* Pd2RhTe6 (P-31m): r2SCAN+rVV10 450 nm reflectance 67 %, 550 nm reflectance 64 %, 633 nm reflectance 65 %, 650 nm reflectance 65 %
* ordered GaSb0.5As0.5 (Pmn21), (010) face: r2SCAN+rVV10 surface energy σ 0.67 J/m2
* Nb2BC (Cmcm), spin-orbit: if heavy: isotropic Eliashberg theory in r2SCAN isotropic Eliashberg T_c 4.3 K
* Ni2Sc2Ge (Immm): HSE06 hybrid DFT lowest optical phonon frequency at Γ (imaginary shown as negative) 120.2 1/cm
* NiCoP6 (C2/m): r2SCAN meta-GGA V_zz at the Co nucleus -2.67 ×10²¹ V/m², η_Q(Co) 0.16, magnitude of C_Q(Co) 27.1 MHz, highest ν_NQR(Co) 5.79 MHz, V_zz at the Ni nucleus -2.33 ×10²¹ V/m², η_Q(Ni) 0.18
* Pt5Ni4W (P4/mmm): r2SCAN meta-GGA size of the spin moment per nickel atom with spin-orbit interaction included 0.90 μB
* o-phosphorus pentoxide, temp. 300 K: r2SCAN meta-GGA isochoric heat capacity Cv 1.95 MJ/(m³ K)
* Mn6WNb (P4/nmm): r2SCAN meta-GGA heat of formation 0.01 eV/atom
* Zr2NiRuBi2 (I-42d): r2SCAN meta-GGA (remark: signs depend on the cell's orientation) ionic contribution to the clamped EO tensor element r41 1.18 pm/V, ionic contribution to the clamped EO tensor element r63 1.57 pm/V
* Ga3AuY (I-4m2): r2SCAN meta-GGA yttrium 4d occupation number per atom 2.1, Y 4d-band center vs. E_F (occupied states) -2.55 eV, gold 5d occupation number per atom 9.5, Au 5d-band center vs. E_F (occupied states) -5.55 eV, gallium 4s occupation number per atom 1.0, Ga 4s-band center vs. E_F (occupied states) -7.54 eV
* AuRuS2O8 (P-1): r2SCAN meta-GGA magnitude of C_Q(S) 1.64 MHz, highest ν_NQR(S) 0.850 MHz
* GaSnAsO6 (P-31c), at 300 K: r2SCAN meta-GGA κ_ph 23 W/m-K, lattice contribution to thermal conductivity in the isotopically pure limit 23 W/m-K, phonon thermal conductivity κ_ph in grains of size 100 nm 11 W/m-K, thermal diffusivity of the lattice 8.0 mm²/s, isochoric heat capacity Cv 2.87 MJ/(m³ K), heat-capacity-weighted anharmonic phonon linewidth as a percentage of frequency 0.97